DFT results

DFT-r2SCAN gives Cs2HgBr4 (P21/c) a unit cell volume (28 atoms) of 1161 Å³. DFT-r2SCAN gives HfTaSi2O7 (C2) a unit-cell volume (22 atoms) of 258.6 Å³. DFT (LDA) gives Cu5Au4Zn3 (P321) a unit cell volume of 162.8 Å³ and a number of formula units Z of 1. DFT-r2SCAN predicts that Ti3Nb2Mn5 (R-3m) has a unit-cell volume (hexagonal axes) of 898.2 Å³, a number of atoms in the cell of 60 and a volume per atom of 14.97 Å³.